* Li3VO4 (P-43m): GGA-PBEsol volume of the unit cell (8 atoms) 83.86 Å³
* Mo1 O8 V2 (Cmm2): HSE06 hybrid DFT (remark: doubtful: it relaxed to a cell whose proportions differ from the given one's by over 8%) cell volume V 312.6 Å³, number of atoms in the cell 22
* Al1 Ba2 Bi1 O6 (Fm3̄m): WC volume of the unit cell (40 atoms) 536.5 Å³
* Ga3 O14 Si2 Ta1 Zn3 (P321): GGA-PBEsol unit-cell volume 253.2 Å³, number of formula units Z 1
* Be1 S2 Zn1 (R3m): HSE06+D3 cell volume V (hexagonal axes) 197.5 Å³, number of formula units Z 3, volume per atom 16.46 Å³
* EuGe16Te31 (P1): HSEsol unit cell volume (Z = 1) 1630 Å³, volume per atom 33.95 Å³
* Ag1 Au5 Pd6 (P2/m): r2SCAN meta-GGA volume of the conventional unit cell 193.6 Å³, number of atoms in the cell 12
* B6 Co8 Fe3 Ni12 (Fm3̄m): r2SCAN meta-GGA volume of the conventional unit cell (116 atoms) 1115 Å³, volume per atom 9.610 Å³
* Ag1 Cd1 Sn2 Sr1 (I4̄m2): r2SCAN+D3(BJ) volume of the conventional unit cell (Z = 2) 262.1 Å³
* Cr1 Si3 (Pnma): r2SCAN meta-GGA volume of the conventional unit cell 207.5 Å³, number of formula units Z 4
* Cs2CuAlI6 (Fm-3m): PET-MAD-S 1.6 (machine-learned potential) cell volume (40 atoms) 1492 Å³
* Ge1 H4 Si2 (P2₁/c): r2SCAN meta-GGA unit cell volume (Z = 4) 483.0 Å³, volume per atom 17.25 Å³